First-principles data

Task: estimate the r2SCAN+rVV10 result for a Si₂N₂O(100)/ScAl₃N₄(010) [wurtzite (11-20)] stack.
Answer: shortest distance across 1.72 Å

Q: What does r2SCAN+rVV10 give for I-43d Y2C3(110) on Pnma PbBi2S4(001)?
A: The shortest distance across is 2.64 Å.

Task: estimate the r2SCAN+rVV10 result for a SrTl(100)/CuPN₂(101) stack.
Answer: shortest distance across 2.37 Å and interface dipole -2.02 eV

Q: What does r2SCAN+rVV10 give for Pnnm Pd2B(010) on I4mm BaSrTi2O6(100) [perovskite (110)]?
A: The shortest distance across is 2.14 Å and the interface dipole is 0.60 eV.

Task: estimate the r2SCAN+rVV10 result for a SiS₂(100)/SiC₂N₄(111) stack.
Answer: shortest distance across 1.71 Å

Q: What does r2SCAN+rVV10 give for a trigonal SiO₂(10-10)/SeO₂(100) stack?
A: The shortest distance across is 1.64 Å.

Task: estimate the r2SCAN+rVV10 result for P-6m2 NbN(10-10) on P212121 As2O5(100).
Answer: shortest distance across 1.96 Å and interface dipole -0.34 eV

Q: What does r2SCAN+rVV10 give for an Ag(111)/Li₃P(10-10) stack, coincidence cell 4?
A: The shortest distance across is 2.50 Å and the interface dipole is 2.33 eV.